Computed values

Within DFT (r2SCAN), DyNiGe (space group Pnma) is found to have a 44 component of the elastic stiffness tensor in Voigt notation of 79.8 GPa, a 55 component of the elastic stiffness tensor in Voigt notation of 67.8 GPa and a 66 component of the elastic stiffness tensor in Voigt notation of 61.1 GPa.

SnPbSi (space group Imm2) (on the lattice of SnGeSi) was studied in DFT (r2SCAN) (remark: without LO-TO splitting), where its maximum zone-center phonon frequency (no LO-TO splitting) equals 489 1/cm.

CaMnAl2O6 (space group P21/c) was studied in r²SCAN+U, where its energy relative to competing phases equals 10 meV atom⁻¹.

Within DFT (r2SCAN), Hf10Ga6C (space group P-31m) is found to have an ε_1 at 633 nm of 2.8 and an imaginary permittivity ε″ at 633 nm of 18.

Ir4InSn6 (space group I-42m) was studied in DFT (r2SCAN), where its DOS(E_F) equals 0.28 per eV per atom.

Within DFT (r2SCAN), Pd4SbAs (space group Cmc21) is found to have an imaginary part of the dielectric constant due to interband transitions at 3 eV of 10 and an imaginary part of the dielectric constant due to interband transitions at 5 eV of 6.9.

Within DFT (r2SCAN), ZnIn5 (space group P-6m2) is found to have a DOS(E_F) of 0.43 per eV per atom.

MgAlSi (space group Pnma) was studied in DFT (r2SCAN), where its intrinsic resistivity at 300 K equals 12.0 μΩ-cm.

Promethium incorporated on the mercury sublattice in HgCdSeS (space group R3m) (in the growth environment that most promotes this defect) was studied in r²SCAN+rVV10 with HSE06 band edges, where its defect formation energy at mid-gap equals 1.11 eV.

C10H8N2O8Se2V2 (space group P-1) was studied in r²SCAN+rVV10, where its distance to the convex hull equals 292 meV atom⁻¹, its cohesive energy (E_coh) equals 5.12 eV atom⁻¹ and its crystal density equals 2.56 g cm⁻³.

Ta2NbAl2 (space group P4/mbm) was studied in DFT (r2SCAN), where its Ta 5d PDOS at E_F (states/eV/Ta atom) equals 0.43, its Nb 4d PDOS at E_F (states/eV/Nb atom) equals 0.48 and its Al 3p PDOS at E_F (states/eV/Al atom) equals 0.062.

Antisite zinc on the tellurium sublattice in MgZnTe2 (space group I-42d) was studied in hybrid DFT (HSE06), where its (2-/-) double acceptor level above the valence band equals 2.55 eV and its (2-/-) double acceptor level below the conduction band equals 0.23 eV.

Ta3Mo (space group Pmma) was studied in DFT (r2SCAN) (remark: metallic, and in good metals electrons carry most of the heat), where its Pugh ratio (K/G) equals 3.05, its speed of longitudinal sound waves equals 4.54 km s⁻¹, its transverse acoustic velocity equals 2.17 km s⁻¹, its average sound velocity equals 2.44 km s⁻¹, its Debye temperature (Θ_D) equals 280 K and its κ_L,min equals 0.74 W m-1 K-1.

Mn3Pt (space group I4/mmm) was studied in DFT (r2SCAN), where its 450 nm reflectance equals 48 %, its 550 nm reflectance equals 48 %, its 633 nm reflectance equals 48 % and its 650 nm reflectance equals 48 %.

Mg3BN3 (space group P4/mmm) was studied in DFT (r2SCAN), where its crystal density equals 2.797 g cm⁻³, its mean nearest-neighbor separation equals 1.751 Å, its cell length a equals 3.085 Å, its cell length c equals 7.844 Å and its mean first-shell distance at the Mg site equals 2.240 Å. In experiments on Mg3BN3 (tetragonal, high-pressure phase), the density is 2.75 g/cm³.

Within MS-PBEl, Y2CoNi3Si4 (space group P-4m2) (remark: doubtful: it includes the strain energy of another functional's geometry) is found to have an E_form of -0.80 eV atom⁻¹.